* Sc5CCl8 (C2/m): DFT (r2SCAN) reflectance (450 nm) 11 %, reflectance (550 nm) 27 %, reflectance (633 nm) 20 %, reflectance (650 nm) 20 %
* PdIn4 (I4/mmm): DFT (r2SCAN) reflectance (450 nm) 77 %, reflectance (550 nm) 79 %, reflectance (633 nm) 78 %, reflectance (650 nm) 77 %
* AgSnNb2S4 (P-3m1): DFT (r2SCAN) reflectance (450 nm) 37 %, reflectance (550 nm) 32 %, reflectance (633 nm) 40 %, reflectance (650 nm) 41 %
* Ta3Al (Cmcm): DFT (r2SCAN) reflectance (450 nm) 51 %, reflectance (550 nm) 55 %, reflectance (633 nm) 57 %, reflectance (650 nm) 58 %
* AgCu4Pd5 (P4/mmm): DFT (r2SCAN) reflectance (450 nm) 55 %, reflectance (550 nm) 60 %, reflectance (633 nm) 62 %, reflectance (650 nm) 63 %
* Sn4Th5 (P6_3/mcm): DFT (r2SCAN) reflectance (450 nm) 53 %, reflectance (550 nm) 57 %, reflectance (633 nm) 55 %, reflectance (650 nm) 56 %
* GaRh5S8 (F-43m): DFT (r2SCAN) reflectance (450 nm) 41 %, reflectance (550 nm) 41 %, reflectance (633 nm) 46 %, reflectance (650 nm) 46 %
* ZnCaSb2 (I4/mmm): r²SCAN+rVV10 reflectance (450 nm) 48 %, reflectance (550 nm) 36 %, reflectance (633 nm) 30 %, reflectance (650 nm) 28 %